Calculated properties

1. aluminum nitride [Fm-3m, no. 225]: r2SCAN+D3(BJ) volume of the unit cell 65.48 Å³, number of atoms in the cell 8, volume per atom 8.184 Å³
2. lithium osmate [R-3c, no. 167]: r2SCAN+D3(BJ) volume of the unit cell (hexagonal axes, 30 atoms) 290.6 Å³
3. Al4Pt3 [R-3m, no. 166]: MS-PBEl volume of the unit cell (hexagonal axes, Z = 3) 324.8 Å³, volume per atom 15.46 Å³
4. wurtzite InAs [P63mc]: LDA volume of the unit cell 109.9 Å³, number of atoms in the cell 4
5. Li2In [Cmcm]: PBE volume of the unit cell (Z = 4) 225.4 Å³
6. NaRbS4Sc2 [P-6m2, no. 187]: r²SCAN volume of the unit cell 178.2 Å³, number of atoms in the cell 8
7. BGa4P4Sb [R3m, no. 160]: MACE-MPA-0 (machine-learned potential) volume of the unit cell (hexagonal axes) 612.2 Å³, number of atoms in the cell 30
8. Mg3Pb3SSe5 [P3m1, no. 156]: r²SCAN volume of the unit cell (Z = 1) 292.6 Å³